{"compound": "SrZn3Ge2", "space_group": "C2/m, No. 12", "method": "DFT-r2SCAN", "hull distance [meV atom⁻¹]": 76, "cohesive energy per atom [eV atom⁻¹]": 2.62, "N(E_F) [per eV per atom]": 0.18, "bare electronic specific heat coefficient γ [mJ/(mol K²)]": 2.52, "density [g/cm3]": 6.02}
{"compound": "Ni2Al3", "space_group": "I4/mmm, No. 139", "method": "PBEsol+DMFT", "linear specific heat coefficient γ [mJ/(mol K²)]": 2.985}
{"compound": "Ca2InNbO6", "space_group": "P21/c", "method": "DFT-r2SCAN", "vibrational entropy at 50 K [J/(mol K)]": 10, "vibrational entropy at 100 K [J/(mol K)]": 46, "vibrational entropy at 200 K [J/(mol K)]": 131, "vibrational entropy at 298 K [J/(mol K)]": 203, "vibrational entropy at 600 K [J/(mol K)]": 356, "vibrational entropy at 1000 K [J/(mol K)]": 479}
{"compound": "La2CoRuAl6", "space_group": "Fm-3m, No. 225", "method": "DFT-r2SCAN", "hull distance [meV atom⁻¹]": 117, "cohesive energy per atom [eV atom⁻¹]": 4.52, "N(E_F) [per eV per atom]": 0.57, "bare electronic specific heat coefficient γ [mJ/(mol K²)]": 13.5, "density [g/cm3]": 5.01}
{"compound": "Mo2O5", "space_group": "Pmmn, No. 59", "method": "r2SCAN+U+rVV10", "isochoric heat capacity C_V at T = 50 K [J/(mol K)]": 16.8, "isochoric heat capacity C_V at T = 100 K [J/(mol K)]": 51.8, "isochoric heat capacity C_V at T = 200 K [J/(mol K)]": 100.8, "isochoric heat capacity C_V at T = 298 K [J/(mol K)]": 127.4, "isochoric heat capacity C_V at T = 600 K [J/(mol K)]": 158.2, "isochoric heat capacity C_V at T = 1000 K [J/(mol K)]": 168.0}
{"compound": "La4GeAsI2", "space_group": "P2/m, No. 10", "method": "r2SCAN+rVV10", "hull distance [meV atom⁻¹]": 1, "cohesive energy per atom [eV atom⁻¹]": 4.85, "N(E_F) [per eV per atom]": 0.49, "bare electronic specific heat coefficient γ [mJ/(mol K²)]": 9.28, "density [g/cm3]": 6.10, "formation energy E_f calculated with spin–orbit coupling (SOC) [eV atom⁻¹]": -1.471}
{"compound": "Li5Mg2Ag5", "space_group": "C2/m", "method": "DFT-r2SCAN", "hull distance [meV atom⁻¹]": 20, "cohesive energy per atom [eV atom⁻¹]": 2.30, "N(E_F) [per eV per atom]": 0.29, "bare electronic specific heat coefficient γ [mJ/(mol K²)]": 8.3, "density [g/cm3]": 5.11}
{"compound": "LuU4O4S5", "space_group": "I4/mmm, No. 139", "method": "DFT-r2SCAN", "cohesive energy per atom [eV atom⁻¹]": 6.53, "N(E_F) [per eV per atom]": 0.32, "bare electronic specific heat coefficient γ [mJ/(mol K²)]": 10.5, "density [g/cm3]": 8.89, "formation energy E_f calculated with spin–orbit coupling (SOC) [eV atom⁻¹]": -2.795}
{"compound": "Sr5Au2In", "space_group": "I4/mcm, No. 140", "method": "DFT-r2SCAN", "hull distance [meV atom⁻¹]": 0.0, "cohesive energy per atom [eV atom⁻¹]": 2.89, "N(E_F) [per eV per atom]": 0.62, "bare electronic specific heat coefficient γ [mJ/(mol K²)]": 11.60, "density [g/cm3]": 5.58, "formation energy E_f calculated with spin–orbit coupling (SOC) [eV atom⁻¹]": -0.617}
{"compound": "Sr2GaSnSe5", "space_group": "Cmc21", "method": "r2SCAN+rVV10", "hull distance [meV atom⁻¹]": 37, "cohesive energy per atom [eV atom⁻¹]": 4.02, "N(E_F) [per eV per atom]": 0.39, "bare electronic specific heat coefficient γ [mJ/(mol K²)]": 8.28, "density [g/cm3]": 5.28, "formation energy E_f calculated with spin–orbit coupling (SOC) [eV atom⁻¹]": -1.363}
{"compound": "YZnAl", "space_group": "P-6m2, No. 187", "method": "DFT-r2SCAN", "hull distance [meV atom⁻¹]": 0.0, "cohesive energy per atom [eV atom⁻¹]": 3.58, "N(E_F) [per eV per atom]": 0.61, "bare electronic specific heat coefficient γ [mJ/(mol K²)]": 4.35, "density [g/cm3]": 4.88}
{"compound": "ordered In0.2Ga0.4Al0.4As", "space_group": "Imm2, No. 44", "method": "DFT-r2SCAN", "frequency of the lowest Γ-point optical mode (negative values denote imaginary frequencies) [cm^-1]": 56.95, "mean coefficient of linear thermal expansion at T = 300 K [×10⁻⁶ K⁻¹]": 4.966, "Grüneisen γ(300 K)": 0.663, "heat capacity at constant pressure (300 K) [J/(mol K)]": 45.76, "298.15 K entropy [J/(mol K)]": 62.82}
{"compound": "CdSnGeSbP", "space_group": "P1, No. 1", "system": "element: Cd", "method": "r2SCAN, harmonic", "phonon entropy at 298 K calculated with r2SCAN [J/(mol K)]": 201.5, "centroid of the Cd-projected phonon DOS calculated with r2SCAN [cm^-1]": 83, "⟨F⟩_Cd (r²SCAN) [N/m]": 65}
{"compound": "Sn3AsSCl", "space_group": "P21/m, No. 11", "method": "r2SCAN+rVV10", "hull distance [meV atom⁻¹]": 58, "cohesive energy per atom [eV atom⁻¹]": 3.43, "N(E_F) [per eV per atom]": 0.006, "bare electronic specific heat coefficient γ [mJ/(mol K²)]": 0.084, "density [g/cm3]": 5.27, "formation energy E_f calculated with spin–orbit coupling (SOC) [eV atom⁻¹]": -0.445}
{"compound": "W", "method": "DFT-r2SCAN", "specific heat (300 K) [kJ/(kg K)]": 0.131, "electronic contribution to the heat capacity [J/(mol K)]": 0.3}
{"compound": "VRu2B", "space_group": "Cmce, No. 64", "method": "PET-OMat, harmonic, at constant volume, on a structure that the potential relaxed and DFT didn't", "harmonic heat capacity at 298 K by a learned potential [J/(mol K)]": 84.4}
{"compound": "AuSn4 with Pd on 1 of 4 Au sites and In on 2 of 16 Sn sites", "method": "DFT-r2SCAN", "volume change relative to the constituent elements [%]": -1.17, "Δ_fH [eV/atom]": -0.1335, "E(compound) − E(competing phases) [eV/atom]": 0.0277}
{"compound": "a-Ta0.38Si0.3Zr0.22Y0.1O2.14", "method": "r2SCAN+rVV10", "remark": "a learned potential made the glass", "lattice vibrational entropy at 300 K [k_B per atom]": 2.21, "ZPVE [meV atom⁻¹]": 79.6}
{"compound": "Ca2YRhO6", "space_group": "P21/c, No. 14", "method": "DFT-r2SCAN", "hull distance [meV atom⁻¹]": 52, "cohesive energy per atom [eV atom⁻¹]": 5.62, "N(E_F) [per eV per atom]": 0.38, "bare electronic specific heat coefficient γ [mJ/(mol K²)]": 8.9, "density [g/cm3]": 4.82}
{"compound": "HfPSe", "space_group": "P4/nmm, No. 129", "method": "r2SCAN+rVV10", "hull distance [meV atom⁻¹]": 79, "cohesive energy per atom [eV atom⁻¹]": 5.53, "N(E_F) [per eV per atom]": 0.24, "bare electronic specific heat coefficient γ [mJ/(mol K²)]": 1.71, "density [g/cm3]": 8.27, "formation energy E_f calculated with spin–orbit coupling (SOC) [eV atom⁻¹]": -1.212}
{"compound": "Mn2Co2IrPtAl2", "space_group": "P-4m2, No. 115", "method": "DFT-r2SCAN", "hull distance [meV atom⁻¹]": 14, "cohesive energy per atom [eV atom⁻¹]": 5.14, "N(E_F) [per eV per atom]": 0.30, "bare electronic specific heat coefficient γ [mJ/(mol K²)]": 5.60, "density [g/cm3]": 10.71, "formation energy E_f calculated with spin–orbit coupling (SOC) [eV atom⁻¹]": -0.642}
{"compound": "MnAsS4", "space_group": "C2/m, No. 12", "method": "r2SCAN+rVV10", "hull distance [meV atom⁻¹]": 52, "cohesive energy per atom [eV atom⁻¹]": 3.56, "N(E_F) [per eV per atom]": 0.15, "bare electronic specific heat coefficient γ [mJ/(mol K²)]": 2.10, "density [g/cm3]": 3.71}
{"compound": "LaCu3Co4O12", "space_group": "Im-3, No. 204", "method": "r2SCAN+U", "isochoric heat capacity C_V at T = 50 K [J/(mol K)]": 22, "isochoric heat capacity C_V at T = 100 K [J/(mol K)]": 106, "isochoric heat capacity C_V at T = 200 K [J/(mol K)]": 262, "isochoric heat capacity C_V at T = 298 K [J/(mol K)]": 356, "isochoric heat capacity C_V at T = 600 K [J/(mol K)]": 454, "isochoric heat capacity C_V at T = 1000 K [J/(mol K)]": 482}
{"compound": "CoNi4Al3", "space_group": "Cmmm, No. 65", "method": "PBEsol+DMFT", "linear specific heat coefficient γ [mJ/(mol K²)]": 12.048}
{"compound": "Cr2Pd9Sn", "space_group": "P4/mmm", "method": "DFT-r2SCAN", "hull distance [meV atom⁻¹]": 11, "cohesive energy per atom [eV atom⁻¹]": 4.19, "N(E_F) [per eV per atom]": 0.92, "bare electronic specific heat coefficient γ [mJ/(mol K²)]": 25.9, "density [g/cm3]": 10.77, "formation energy E_f calculated with spin–orbit coupling (SOC) [eV atom⁻¹]": -0.261}
{"compound": "Ta4MoC4", "space_group": "I4/m, No. 87", "method": "DFT-r2SCAN", "hull distance [meV atom⁻¹]": 0.0, "cohesive energy per atom [eV atom⁻¹]": 8.17, "N(E_F) [per eV per atom]": 0.24, "bare electronic specific heat coefficient γ [mJ/(mol K²)]": 5.04, "density [g/cm3]": 13.46, "formation energy E_f calculated with spin–orbit coupling (SOC) [eV atom⁻¹]": -0.620}
{"compound": "ScNbPd2Sn2", "space_group": "Pmn21, No. 31", "method": "DFT-r2SCAN", "isochoric heat capacity C_V at T = 50 K [J/(mol K)]": 40.8, "isochoric heat capacity C_V at T = 100 K [J/(mol K)]": 96.6, "isochoric heat capacity C_V at T = 200 K [J/(mol K)]": 132.6, "isochoric heat capacity C_V at T = 298 K [J/(mol K)]": 141.6, "isochoric heat capacity C_V at T = 600 K [J/(mol K)]": 147.6, "isochoric heat capacity C_V at T = 1000 K [J/(mol K)]": 148.8}
{"compound": "Mg2Mo3O8", "space_group": "C2/m, No. 12", "method": "PBEsol+DMFT", "linear specific heat coefficient γ [mJ/(mol K²)]": 6.28}
{"compound": "Pd2ZnIn2", "space_group": "Immm, No. 71", "method": "DFT-r2SCAN", "hull distance [meV atom⁻¹]": 82, "cohesive energy per atom [eV atom⁻¹]": 3.35, "N(E_F) [per eV per atom]": 0.38, "bare electronic specific heat coefficient γ [mJ/(mol K²)]": 4.50, "density [g/cm3]": 9.32}
{"compound": "CaV2O4", "space_group": "Fddd", "method": "r2SCAN+U", "vibrational entropy at 50 K [J/(mol K)]": 4.9, "vibrational entropy at 100 K [J/(mol K)]": 21.7, "vibrational entropy at 200 K [J/(mol K)]": 70.7, "vibrational entropy at 298 K [J/(mol K)]": 118.3, "vibrational entropy at 600 K [J/(mol K)]": 223.3, "vibrational entropy at 1000 K [J/(mol K)]": 308.0}
{"compound": "Y2NbIr4Ge3", "space_group": "P-4m2, No. 115", "method": "DFT-r2SCAN", "hull distance [meV atom⁻¹]": 56, "cohesive energy per atom [eV atom⁻¹]": 6.32, "N(E_F) [per eV per atom]": 0.56, "bare electronic specific heat coefficient γ [mJ/(mol K²)]": 13.2, "density [g/cm3]": 11.52, "formation energy E_f calculated with spin–orbit coupling (SOC) [eV atom⁻¹]": -0.835}
{"compound": "Sc2MnRu5B2", "space_group": "P4/mbm, No. 127", "method": "DFT-r2SCAN", "hull distance [meV atom⁻¹]": 0.0, "cohesive energy per atom [eV atom⁻¹]": 6.04, "N(E_F) [per eV per atom]": 0.64, "bare electronic specific heat coefficient γ [mJ/(mol K²)]": 15.1, "density [g/cm3]": 8.58}